Calculated properties

| Crystal | Symmetry | System | Method | Result | experimental value |
|---|---|---|---|---|---|
| Sc$_{3}$Se$_{2}$S$_{2}$ | C2/m | - | r2SCAN, quasi-harmonic to first order, at constant pressure, with the electrons' part, if any | C$_{p}$(300 K) from r2SCAN 164.5 J/(mol K) | - |
| TiTaAlC | P-3m1 | - | DFT-r2SCAN | distance to the convex hull 30 meV per atom; cohesive energy 6.66 eV/atom; N(E$_{F}$) 0.24 per eV per atom; unrenormalized Sommerfeld coefficient γ$_{0}$ 2.28 mJ/(mol K²); mass density 7.90 g/cm^3; ΔH$_{f}$ (incl. SOC) -0.705 eV/atom | - |
| HI$_{8}$ | P$\bar{1}$ | - | r2SCAN+rVV10 | cohesive energy 1.47 eV/atom; N(E$_{F}$) 0.26 per eV per atom; unrenormalized Sommerfeld coefficient γ$_{0}$ 5.40 mJ/(mol K²); mass density 4.85 g/cm^3; ΔH$_{f}$ (incl. SOC) 0.074 eV/atom | - |
| ordered Ta$_{0.375}$Nb$_{0.625}$ | P4/mmm | - | PBEsol+DMFT | electronic specific heat coefficient C$_{el}$/T 3.706 mJ/(mol K²) | - |
| Gd$_{2}$Ni$_{2}$GeSi | P$\bar{6}$m2 | - | PBEsol+DMFT | electronic specific heat coefficient C$_{el}$/T 23.058 mJ/(mol K²) | - |
| MoRh5In4 | P4/mmm | - | DFT-r2SCAN | distance to the convex hull 66 meV per atom; cohesive energy 4.63 eV/atom; N(E$_{F}$) 0.45 per eV per atom; unrenormalized Sommerfeld coefficient γ$_{0}$ 10.6 mJ/(mol K²); mass density 11.07 g/cm^3 | - |
| Ac$_{2}$NiO$_{4}$ | I4/mmm | - | r2SCAN+U | C$_{v}$(50 K) 39.2 J/(mol K); C$_{v}$(100 K) 82.6 J/(mol K); C$_{v}$(200 K) 129.5 J/(mol K); C$_{v}$(298 K) 149.8 J/(mol K); C$_{v}$(600 K) 167.3 J/(mol K); C$_{v}$(1000 K) 172.2 J/(mol K) | - |
| Ag$_{4}$CuI$_{5}$ | C2/m | - | r2SCAN+rVV10, harmonic, at constant volume | harmonic heat capacity at 298 K by r2SCAN 246 J/(mol K) | - |
| C54 TiSi$_{2}$ | - | ε_[001] = -1.2%, uniaxial | PBEsol+DMFT | electronic specific heat coefficient C$_{el}$/T 2.874 mJ/(mol K²) | unstrained TiSi2 (face-centred orthorhombic, Fddd): Sommerfeld coefficient 3.36 mJ/(mol K²) (single crystal, low-temperature heat capacity) |
| Ba5Pd2Au | I4/mcm | - | DFT-r2SCAN | distance to the convex hull 26 meV per atom; cohesive energy 3.24 eV/atom; N(E$_{F}$) 0.61 per eV per atom; unrenormalized Sommerfeld coefficient γ$_{0}$ 11.60 mJ/(mol K²); mass density 6.29 g/cm^3; ΔH$_{f}$ (incl. SOC) -0.509 eV/atom | - |
| LaAu$_{11}$Ga | C2/m | - | DFT-r2SCAN | distance to the convex hull 20 meV per atom; cohesive energy 3.69 eV/atom; N(E$_{F}$) 0.29 per eV per atom; unrenormalized Sommerfeld coefficient γ$_{0}$ 9.0 mJ/(mol K²); mass density 15.88 g/cm^3; ΔH$_{f}$ (incl. SOC) -0.281 eV/atom | - |
| LaNiCu | Pmma | - | DFT-r2SCAN | distance to the convex hull 6 meV per atom; cohesive energy 4.39 eV/atom; N(E$_{F}$) 0.68 per eV per atom; unrenormalized Sommerfeld coefficient γ$_{0}$ 4.80 mJ/(mol K²); mass density 7.27 g/cm^3 | - |
| MgNi$_{6}$As$_{3}$P | P$\bar{6}$m2 | - | PBEsol+DMFT | electronic specific heat coefficient C$_{el}$/T 16.20 mJ/(mol K²) | - |
| Ni$_{16}$GeP$_{5}$ | P$\bar{1}$ | - | DFT-r2SCAN | distance to the convex hull 0.0 meV per atom; cohesive energy 4.77 eV/atom; N(E$_{F}$) 0.46 per eV per atom; unrenormalized Sommerfeld coefficient γ$_{0}$ 24.0 mJ/(mol K²); mass density 8.24 g/cm^3 | - |
| RePCl$_{9}$ | P$\bar{1}$ | - | r2SCAN+rVV10 | S$_{vib}$ at 50 K 57 J/(mol K); S$_{vib}$ at 100 K 141 J/(mol K); S$_{vib}$ at 200 K 273 J/(mol K); S$_{vib}$ at 298 K 365 J/(mol K); S$_{vib}$ at 600 K 544 J/(mol K); S$_{vib}$ at 1000 K 681 J/(mol K) | - |
| YFeTeO$_{6}$ | P$\bar{3}$1c | - | r2SCAN+U | C$_{v}$(50 K) 20.7 J/(mol K); C$_{v}$(100 K) 62.1 J/(mol K); C$_{v}$(200 K) 128.7 J/(mol K); C$_{v}$(298 K) 166.5 J/(mol K); C$_{v}$(600 K) 206.1 J/(mol K); C$_{v}$(1000 K) 217.8 J/(mol K) | - |
| ZnO | F-43m | - | r2SCAN, quasi-harmonic to first order, at constant pressure, with the electrons' part, if any | C$_{p}$(300 K) from r2SCAN 40.2 J/(mol K) | ZnO (wurtzite, P63mc): heat capacity 40.2 J/(mol K) (298 K) |
| SrPdCuSn$_{2}$ | I$\bar{4}$m2 | - | DFT-r2SCAN | distance to the convex hull 48 meV per atom; cohesive energy 3.79 eV/atom; N(E$_{F}$) 0.45 per eV per atom; unrenormalized Sommerfeld coefficient γ$_{0}$ 5.30 mJ/(mol K²); mass density 7.07 g/cm^3; ΔH$_{f}$ (incl. SOC) -0.523 eV/atom | - |
| Au8Ga2Ge | C2/m | - | DFT-r2SCAN | distance to the convex hull 55 meV per atom; cohesive energy 3.39 eV/atom; N(E$_{F}$) 0.28 per eV per atom; unrenormalized Sommerfeld coefficient γ$_{0}$ 7.4 mJ/(mol K²); mass density 14.91 g/cm^3; ΔH$_{f}$ (incl. SOC) -0.029 eV/atom | - |
| CoNiGa2 | P4/mmm | - | DFT-r2SCAN | distance to the convex hull 26 meV per atom; cohesive energy 4.05 eV/atom; N(E$_{F}$) 0.27 per eV per atom; unrenormalized Sommerfeld coefficient γ$_{0}$ 2.56 mJ/(mol K²); mass density 8.98 g/cm^3 | - |
| Mn2NbO3(PO4) | Cm | - | r2SCAN+U | C$_{v}$(50 K) 35 J/(mol K); C$_{v}$(100 K) 89 J/(mol K); C$_{v}$(200 K) 158 J/(mol K); C$_{v}$(298 K) 197 J/(mol K); C$_{v}$(600 K) 246 J/(mol K); C$_{v}$(1000 K) 263 J/(mol K) | - |
| Cs3B6H12S4Br | P63mc | - | DFT-r2SCAN | S$_{vib}$ at 50 K 94 J/(mol K); S$_{vib}$ at 100 K 195 J/(mol K); S$_{vib}$ at 200 K 343 J/(mol K); S$_{vib}$ at 298 K 460 J/(mol K); S$_{vib}$ at 600 K 741 J/(mol K); S$_{vib}$ at 1000 K 1004 J/(mol K) | - |
| Mn$_2$ScB$_6$ | Immm | on the lattice of YMn2B6 | PBEsol+DMFT | electronic specific heat coefficient C$_{el}$/T 25.335 mJ/(mol K²) | - |
| WMoRhPt | Pmmm | - | PBEsol+DMFT | electronic specific heat coefficient C$_{el}$/T 7.708 mJ/(mol K²) | - |